Tl6BaK2 [P63/m]
functional: r²SCAN
volume of the unit cell (Z = 2): 608.2 Å³

α-Sn2Bi2O7 [Cc]
functional: r²SCAN
volume of the unit cell: 1236 Å³
number of formula units Z: 8
volume per atom: 14.05 Å³

MoCa3O6 [R-3]
functional: HSE12s
volume of the unit cell (hexagonal axes, Z = 6): 817.2 Å³

AlB2-type CrB2 [P6/mmm]
functional: TM
volume of the unit cell (Z = 1): 22.77 Å³

CoScSi2 [Immm]
functional: r²SCAN
volume of the unit cell: 465.3 Å³
number of atoms in the cell: 32

GePN3 [Cc]
functional: HSE06
volume of the unit cell: 240.2 Å³
number of formula units Z: 4

AuAsO4 [I-4]
functional: r²SCAN
volume of the unit cell (12 atoms): 163.4 Å³

CaY2O4 [Fd-3m]
functional: r²SCAN
volume of the unit cell (Z = 8): 884.8 Å³

C5H8BF3N2 [P21/m]
functional: r²SCAN+rVV10
volume of the unit cell: 334.0 Å³
number of formula units Z: 2

Cs2H6TeO6Cl2 [P21/c]
functional: r²SCAN
volume of the unit cell (34 atoms): 530.1 Å³

PtGaAlCu6O8 [F-43m]
functional: MACE-MPA-0 (machine-learned potential)
volume of the unit cell (68 atoms): 870.8 Å³

Al3BN2P2 [P3m1]
functional: PBEsol
volume of the unit cell: 104.5 Å³
number of formula units Z: 1